Calculated properties

LiGa [Fd-3m, No. 227] by r2SCAN meta-GGA -> Poisson's ratio (Hill average) 0.194, longitudinal speed of sound in a polycrystal 4.860 km/s, transverse speed of sound in a polycrystal 2.995 km/s, elastic Debye temperature 401.7 K
LiInSb [F-43m, No. 216] by DFT-LDA -> volume 26.1 Å³ per atom